DFT results

Within revTPSS, In substituting for Ga (site 3 of 3) in Ga5AlN5As in P3 (20% In) is found to have a median optical excitation energy of 5.559 eV.

Within DFT (r2SCAN), monoclinic Cu12PtO4(PO4)3 in Cm is found to have a calculated band gap Eg of 0.00 eV.

Within DFT (r2SCAN), Ca5Mg4Ga in P4/mmm is found to have a real part of the dielectric constant at a wavelength of 633 nm of -8.0 and an Im(ε) at 633 nm of 9.6.

Cs2LiIrCl6 in P-3m1 was studied in r2SCAN+rVV10, where its unsigned quadrupole coupling constant (QCC) of Li equals 0.022 MHz, its maximum lithium nuclear quadrupole resonance (NQR) frequency equals 0.011 MHz, its main component Vzz of the EFG tensor at Cl equals 18.9 ×10²¹ V/m², its η of the EFG at Cl equals 0.13, its unsigned quadrupole coupling constant (QCC) of Cl equals 37.4 MHz and its maximum chlorine nuclear quadrupole resonance (NQR) frequency equals 18.7 MHz.

Within DFT (r2SCAN), KSbO3-type Bi3Ir3O11 is found to have a ρ_calc of 11.03 g/cc, an energy above the convex hull of competing phases of -9 meV/atom, an E_coh per atom of 4.60 eV atom⁻¹ and a D(EF) of 0.20 per eV per atom.

orthorhombic Sr2Ni2In in Immm was studied in DFT (r2SCAN), where its average atomic basin volume of strontium from Bader analysis equals 20.5 Å^3, its average atomic basin volume of nickel from Bader analysis equals 23.2 Å^3 and its average atomic basin volume of indium from Bader analysis equals 31.2 Å^3.

monoclinic FeAlBr6 in Cm was studied in r2SCAN+U+rVV10, where its total magnetic moment per atom equals 0.00 μB/atom.

tetragonal Cs2EuI2Cl2 in I4/mmm was studied in r2SCAN+rVV10, where its average atomic basin volume of cesium from Bader analysis equals 40.8 Å^3, its average atomic basin volume of europium from Bader analysis equals 20.1 Å^3, its average atomic basin volume of iodine from Bader analysis equals 60.5 Å^3 and its average atomic basin volume of chlorine from Bader analysis equals 34.0 Å^3.

Within DFT (r2SCAN), monoclinic Tm2OS2 in P2_1/c (T = 300 K) is found to have a 50% thermal conductivity accumulation frequency at 100 nm grain size of 55 cm⁻¹ and a 90% thermal conductivity accumulation frequency at 100 nm grain size of 161 cm⁻¹.

monoclinic TlCuAsCl6 in C2 was studied in r2SCAN+rVV10 shifted to the HSE06 gap, where its n(0) equals 2.10, its optical dielectric constant equals 4.43, its real part of the complex refractive index at 589 nm equals 2.66, its birefringence Δn at long wavelengths equals 0.142, its birefringence Δn at 589 nm equals 0.862 and its direct-transition absorption onset at α = 1 × 10⁴ cm⁻¹ equals 2.08 eV.

Within hybrid DFT (HSE06), the (001) facet of tetragonal Ca4Bi2O in I4/mmm (top layer Ca, then Bi, from the bulk band edges) is found to have a CBM depth below vacuum of 2.58 eV.

Within r2SCAN+rVV10, Fm-3m Ag(100) on I41/amd YSi2(001), fit 2 is found to have a W_sep of 1.96 J/m2, a minimum interfacial distance of 2.41 angstrom and a V_CPD of -0.299 eV.

Within DFT (r2SCAN), trigonal Tl3Ca2HgF9 in P-3m1 is found to have an average atomic basin volume of thallium from Bader analysis of 29.8 Å^3, an average atomic basin volume of calcium from Bader analysis of 11.1 Å^3, an average atomic basin volume of mercury from Bader analysis of 17.1 Å^3 and an average atomic basin volume of fluorine from Bader analysis of 15.5 Å^3.

Within DFT (r2SCAN), tetragonal U4Os7Si6 in I4/mmm is found to have a ρ_calc of 14.16 g/cc, an energy above the convex hull of competing phases of 42 meV/atom, an E_coh per atom of 6.86 eV atom⁻¹ and a D(EF) of 0.65 per eV per atom.

Within DFT (r2SCAN), tetragonal Ba2Pd3AuGe4 in P-4m2 is found to have an orbital-resolved DOS at EF for Ba 5d (eV⁻¹ per Ba atom) of 0.50, an orbital-resolved DOS at EF for Pd 4d (eV⁻¹ per Pd atom) of 0.28, an orbital-resolved DOS at EF for Au 5d (eV⁻¹ per Au atom) of 0.16, an orbital-resolved DOS at EF for Ge 4s (eV⁻¹ per Ge atom) of 0.042 and an orbital-resolved DOS at EF for Ge 4p (eV⁻¹ per Ge atom) of 0.62.

monoclinic La3NiZn in C2/m was studied in DFT (r2SCAN), where its C44 equals 9.2 GPa, its C55 equals 17.0 GPa, its C66 equals 4.7 GPa, its C15 equals -3.2 GPa, its C25 equals -2.0 GPa and its C35 equals 7.6 GPa.

The (112) facet of tetragonal Rb2Zn2P2Cl in I4/mmm was studied in DFT-PBEsol, where its surface energy σ equals 0.32 J/m2.

Holes in Li3SmBi2 in P-3m1 was studied in hybrid DFT (HSE06), where its highest power factor normalised by the relaxation time at 300 K equals 4.0 ×10¹⁰ W/(m K² s), its highest power factor normalised by the relaxation time at 600 K equals 15 ×10¹⁰ W/(m K² s) and its highest power factor normalised by the relaxation time at 900 K equals 30 ×10¹⁰ W/(m K² s).

Gd4Si2O7Se3 in I41/amd was studied in DFT (r2SCAN), where its electron density-of-states effective mass equals 14 m_e, its effective conduction band density of states (300 K) equals 1.3e+21 cm⁻³, its E(next same-spin CB) − E(lowest CB) equals 0.00 eV, its energy offset to the CBM of the other spin channel equals 0.30 eV, its hole eff. mass equals 1.0 m_e and its valence-band density-of-states effective mass equals 0.62 m_e.

The (10-10) facet of hexagonal Bi3(TeO6)(BO3) in P6_3 (top layer 2 O, then O, from the bulk band edges) was studied in hybrid DFT (HSE06), where its E_vac − E_VBM equals 7.40 eV.

rhombohedral LaZnAsN in R3m was studied in DFT (r2SCAN), where its per-atom electron population of the occupied La(5d) states equals 1.8, its La 5d-band center vs. EF (occupied states) equals -2.54 eV, its per-atom electron population of the occupied La(4f) states equals 0.2, its La 4f-band center vs. EF (occupied states) equals -1.17 eV, its per-atom electron population of the occupied Zn(3d) states equals 9.9 and its Zn 3d-band center vs. EF (occupied states) equals -6.51 eV.

tetragonal In3Sn in P4/mmm was studied in DFT (r2SCAN), where its unscreened Drude ħω_p equals 9.89 eV, its minimum unscreened plasma energy over polarizations equals 9.61 eV, its ħω of the lowest plasmon equals 11.71 eV, its Q_LSP (−ε′/ε″) at 633 nm equals 2.0, its solar absorptance at zero transmittance equals 11 % and its visible light transmittance of a 10 nm film equals 13 %.

Within r2SCAN+U, monoclinic CoNb2O6 in C2/m is found to have an energy above the convex hull of 51 meV/atom and a ρ_calc of 5.46 g/cc. Measurements on CoNb2O6 (Pbcn) find a density of 5.56 g/cm³.

Within r2SCAN+U+rVV10, triclinic Co2Mo2Te2O13 in P1 is found to have a bulk modulus K of 38 GPa.

Within DFT (r2SCAN), monoclinic ordered Mg1.5Zn3.5Au2 in C2/m is found to have a worst-axis ρ0λ of 18.7 ×10⁻¹⁶ Ω m².

Ba2SrOsO6 in I4/m was studied in DFT (r2SCAN), where its main component Vzz of the EFG tensor at Ba equals -5.91 ×10²¹ V/m², its η of the EFG at Ba equals 0.00, its unsigned quadrupole coupling constant (QCC) of Ba equals 33.7 MHz, its maximum barium nuclear quadrupole resonance (NQR) frequency equals 16.9 MHz, its main component Vzz of the EFG tensor at Sr equals -0.85 ×10²¹ V/m² and its η of the EFG at Sr equals 0.00.

tetragonal La8Si5Bi in I-4 was studied in DFT (r2SCAN), where its bulk modulus K equals 52 GPa.

Within DFT (r2SCAN), triclinic SrHf15O31 in P1 is found to have an average net Bader charge per Sr atom of 1.58 e, an average net Bader charge per Hf atom of 2.72 e and an average net Bader charge per O atom of -1.37 e.

Within PET-OMAD-S (machine-learned potential), chalcopyrite MgSiP2 in I-42d is found to have a lowest Γ-point phonon frequency excluding acoustic modes (imaginary reported as negative) of 111.7 cm⁻¹, an average κL at 300 K of 16.28 W m⁻¹ K⁻¹, a lattice contribution to the thermal conductivity normal to the c axis at 300 K of 16.73 W m⁻¹ K⁻¹, a c-axis phonon thermal conductivity κph at T = 300 K of 15.37 W m⁻¹ K⁻¹ and an average lattice thermal conductivity of the isotopically pure crystal at 300 K of 16.57 W m⁻¹ K⁻¹.

The (010) facet of triclinic La5Gd3O12 in P1 (top layer Gd, then 2 O, from the bulk band edges) was studied in DFT (r2SCAN), where its E_vac − E_VBM equals 4.40 eV.

Cr on ZnO(10-10) was studied in r2SCAN with HSE06 band edges (remark: this method failed its lab check), where its Ec − EF at the interface equals -0.04 eV and its EF − Ev at the interface equals 2.54 eV.

trigonal ordered Mg0.5Hg0.5S in P3m1 was studied in DFT (r2SCAN), where its isotropic average of the static dielectric tensor equals 11.4, its mean polar optical phonon energy equals 30 meV and its average phonon energy ⟨ħω⟩ equals 24 meV.